Calculations on hexagonal FrAmO2 in P63/mmc with DFT-r2SCAN yield an Am-site μ_spin magnitude (incl. SOC) of 5.30 μB and a net μ_spin (SOC) of 5.83 μB per formula unit. With r2SCAN+U shifted to the HSE06 gap, we obtain for monoclinic CrSnO4 in P21/c a long-wavelength refractive index of 2.59, a clamped-ion dielectric permittivity ε(∞) of 6.71, an index of refraction at 589 nm of 2.85, a long-wavelength birefringence of 0.349, a refractive-index anisotropy at 589 nm of 0.145 and a photon energy at which the direct absorption coefficient reaches 1 μm⁻¹ of 1.71 eV.